Calculated properties

Q: What does r²SCAN give for Y2IrO6 [P42/mnm]?
A: The total magnetic moment is 0.00 μB/formula unit.

Q: What does r²SCAN give for CoRu5Ni6Cu3 [P31m] (remark: another spin order may be lower)?
A: The net moment per formula unit is 3.84 μB.

Q: What does GGA-PBEsol give for CuMn2IO6 [R3] (remark: another spin order may be lower)?
A: The total spin moment per formula unit is 8.00 μB.

Q: What does HSE give for Y2CuGe4O12 [P-1] (remark: the magnetic order is undecided)?
A: The net magnetic moment is 1.00 μB per formula unit.